Simulation summary

We ran DFT-r2SCAN on Zr₁₁N₁₂ (R3̄m, rhombohedral) and found that its unit cell volume (hexagonal axes, 69 atoms) is 842.5 Å³.

When ordered ZnS₀.₅Se₀.₅ (P3m1, trigonal) is calculated with PET-OMat-S (machine-learned potential), the unit cell volume is 262.7 Å³ and the number of atoms in the cell is 12.

We ran DFT-HSE06 on CuZn3InS5 (C2221) and found that its unit cell volume is 823.2 Å³, its number of formula units Z is 4 and its volume per atom is 20.58 Å³.

We ran DFT (LDA) on NbCd₃ (Pm3̄m, cubic) and found that its unit cell volume (Z = 1) is 73.20 Å³.

We ran rSCAN on ScHfIrAg (F4̄3m, cubic) and found that its unit cell volume (Z = 4) is 290.4 Å³.

When ZnSb2O4 (P42/mbc) is calculated with r2SCAN+rVV10, the unit cell volume is 425.6 Å³ and the number of atoms in the cell is 28.

When Mo₅Ag₂ (Fmmm, orthorhombic) is calculated with PET-OMat-S (machine-learned potential), the unit cell volume is 455.1 Å³ and the number of formula units Z is 4.

We ran r2SCAN+SOC on AuCu (Pmmn, orthorhombic) (remark: doubtful: it relaxed to a cell whose proportions differ from the given one's by over 8%) and found that its unit cell volume is 58.36 Å³ and its number of atoms in the cell is 4.

When ordered Mg₀.₅Zn₀.₅HfO₃ (R3, rhombohedral) is calculated with MACE-MPA-0+D3(BJ) (machine-learned potential), the unit cell volume (hexagonal axes) is 346.4 Å³, the number of atoms in the cell is 30 and the volume per atom is 11.55 Å³.

When ZrWS₄ (P6̄m2, hexagonal) is calculated with DFT (LDA), the unit cell volume (6 atoms) is 113.3 Å³.

We ran r2SCAN+U on Ca₃Mg₂Fe(CO₃)₆ (P1̄, triclinic) and found that its unit cell volume (Z = 1) is 322.5 Å³.

When CuSnSbO₆ (P4₂nm, tetragonal) is calculated with DFT-r2SCAN, the unit cell volume is 200.9 Å³ and the number of atoms in the cell is 18.

When Hg₃TeSe₂ (Cmc2₁, orthorhombic) is calculated with PET-OMat-S (machine-learned potential), the unit cell volume (24 atoms) is 786.3 Å³.

We ran TM on MgZn3F8 (Immm) and found that its unit cell volume (24 atoms) is 275.3 Å³ and its volume per atom is 11.47 Å³.

When Zr2Co (I4/mmm) is calculated with DFT-HSE06, the unit cell volume (Z = 2) is 114.3 Å³ and the volume per atom is 19.06 Å³.

When InGaNAs (Cm, monoclinic) is calculated with DFT-r2SCAN, the unit cell volume (24 atoms) is 455.9 Å³.

When C₂₀H₂₂N₄O₆S₂ (P1̄, triclinic) is calculated with r2SCAN+rVV10, the unit cell volume is 529.2 Å³, the number of formula units Z is 1 and the volume per atom is 9.800 Å³.

When Ag₃AuCd₂Ge₂S₄Se₄ (C2, monoclinic) is calculated with DFT-PBEsol, the unit cell volume (32 atoms) is 762.4 Å³ and the volume per atom is 23.82 Å³.

We ran DFT-r2SCAN on Cu₂Ni₃Sn₂ (C2/m, monoclinic) and found that its unit cell volume (Z = 2) is 219.6 Å³.

We ran r2SCAN+rVV10 on Ba₄SiP₄ (P4₂/nmc, tetragonal) and found that its unit cell volume is 552.4 Å³ and its number of atoms in the cell is 18.

When LiAsSe₂ (R3̄m, rhombohedral) is calculated with r2SCAN+rVV10, the unit cell volume (hexagonal axes) is 242.6 Å³ and the number of atoms in the cell is 12.

We ran DFT-r2SCAN on Ti₂RuGa₂ (P4/mbm, tetragonal) and found that its unit cell volume is 150.6 Å³ and its number of atoms in the cell is 10.

We ran DFT-HSE06 on In4GaP2Sb3 (R3m) and found that its unit cell volume (hexagonal axes, 30 atoms) is 898.6 Å³.

We ran PET-OMat-S (machine-learned potential) on Ga₅AlP₆ (Pm, monoclinic) and found that its unit cell volume (Z = 1) is 250.4 Å³.